Sn3Ge3C2 (space group No. 160) by LDA => unit-cell volume (hexagonal axes, 24 atoms) 484.7 Å³
Li4CaAs2 (space group No. 194) by r2SCAN => volume of the conventional unit cell 252.7 Å³, number of atoms in the cell 14
zinc-blende SiGe (space group No. 216) by PBE => unit cell volume (8 atoms) 176.8 Å³, volume per atom 22.10 Å³
Cu2HgO4 (space group No. 2) by r2SCAN => unit-cell volume (7 atoms) 92.05 Å³
CdHg4Te5 (space group No. 160) by r²SCAN+D4 => unit cell volume (hexagonal axes) 1050 Å³, number of formula units Z 3
AlB2Sb3 (space group No. 42) by LDA => unit cell volume 572.7 Å³, number of formula units Z 4, volume per atom 23.86 Å³
ScCa2TaO6 (space group No. 225) by TPSS => unit cell volume 523.2 Å³, number of atoms in the cell 40
Cd2ZnSTe2 (space group No. 44) by LDA => unit cell volume 331.2 Å³, number of atoms in the cell 12
HgCd3S3Te (space group No. 160) by Stillinger-Weber (force field) => cell volume (hexagonal axes, 24 atoms) 642.8 Å³
Sr5Ta6O20 (space group P-1) by r2SCAN => unit cell volume 862.4 Å³, number of atoms in the cell 62
TiPd5P (space group No. 123) by PET-OMat-S (machine-learned potential) => volume of the conventional unit cell 106.5 Å³, number of atoms in the cell 7
CaMg5N4 (space group No. 5) by r2SCAN => unit cell volume 258.0 Å³, number of atoms in the cell 20
MgSn2 (space group No. 155) by N12 => volume of the conventional unit cell (hexagonal axes, Z = 6) 435.5 Å³
Ti4WBi2 (space group No. 140) by r2SCAN => unit cell volume (Z = 4) 589.7 Å³
MnHfSi (space group No. 194) by PBEsol (remark: doubtful) => cell volume V (6 atoms) 87.08 Å³
BiCuOI2 (space group No. 160) by HSE06+D3 => cell volume V (hexagonal axes) 737.1 Å³, number of atoms in the cell 30
NbZr3C2N2 (space group No. 65) by r²SCAN+SOC => cell volume 193.5 Å³, number of atoms in the cell 16, volume per atom 12.09 Å³
Ca2Pd3As2 (space group No. 12) by r2SCAN => cell volume V (Z = 2) 268.7 Å³, volume per atom 19.19 Å³
SrGaB2S2O4 (space group P-1) by HSE06 => unit-cell volume (Z = 1) 138.1 Å³
Sr4AsPClBr (space group No. 10) by PET-OMAD-S (machine-learned potential) => conventional cell volume 243.6 Å³, number of atoms in the cell 8
Ga3SbAs2 (space group No. 5) by r²SCAN+rVV10 => conventional cell volume 876.6 Å³, number of atoms in the cell 36
PbHg3Te4 (space group No. 215) by r2SCAN => unit cell volume (Z = 1) 309.1 Å³
Hf5Sn3 (space group P63/mcm) by r2SCAN => cell volume (16 atoms) 349.1 Å³
In2Hf3Se6 (space group No. 12) by r²SCAN+rVV10 => conventional cell volume 568.0 Å³, number of atoms in the cell 22, volume per atom 25.82 Å³
ScSiB (space group P-6m2) by r2SCAN => unit cell volume (Z = 1) 39.03 Å³
In3Ga2As2Sb3 (space group No. 160) by r2SCAN => unit cell volume (hexagonal axes) 899.2 Å³, number of atoms in the cell 30
ZrTiGe2Sb2 (space group P4mm) by rSCAN => volume of the conventional unit cell 119.4 Å³, number of formula units Z 1
B1 LiCl by SCAN => cell volume (8 atoms) 130.0 Å³, volume per atom 16.25 Å³
BaMnBeAs2 (space group I-4m2) by r2SCAN => cell volume V 216.8 Å³, number of atoms in the cell 10
Cd3Zn2O5 (space group No. 166) by PBE => unit cell volume (hexagonal axes) 364.0 Å³, number of atoms in the cell 30, volume per atom 12.13 Å³
Ir5In3 (space group No. 65) by r2SCAN => cell volume V (Z = 2) 258.1 Å³
Al3B3N5As (space group No. 156) by rev-vdW-DF2 (remark: doubtful: the cells may differ in a second way, such as a distortion that only some of them made, so their differences needn't come from the stated change) => unit cell volume (12 atoms) 124.8 Å³